compound & space group & system & method & remark & surface energy γ [J m-2] \\
\hline
tetragonal PtY$_2$Zn & No. 123 & (110) surface, 5.0 Å film & r²SCAN & - & 1.14 \\
tetragonal Hf$_2$Sb$_3$Sn & No. 115 & (110) surface & r2SCAN+rVV10 & - & 1.00 \\
cubic CaLuRh$_2$ & No. 225 & (110) surface & r²SCAN & - & 1.31 \\
LaRh3Si2 & Imma & (110) surface & r2SCAN+rVV10 & - & 2.14 \\
tetragonal PPd$_4$ & No. 114 & (100) surface & r²SCAN & perhaps lowered by a distortion & 1.47 \\
Li2PdSb & Fm-3m & (110) surface & r²SCAN & - & 0.56 \\
PdTl & Pm-3m & (111) surface & r2SCAN+rVV10 & - & 0.93 \\
inverse perovskite InLa$_3$N & - & (211) surface & PBE & - & 0.93 \\
tetragonal Au$_2$IrTi$_2$ & No. 139 & (001) surface & r2SCAN+rVV10 & - & 1.19 \\
cubic AcPd & No. 225 & (100) surface & PBE & - & 0.57 \\
monoclinic Cu$_2$GeI$_4$ & No. 10 & (001) surface & optB86b-vdW & - & 0.14 \\
FeB-type titanium monosilicide & - & (100) surface, 16.3 Å film & PET-MAD-S 1.6 (machine-learned potential) & - & 2.66 \\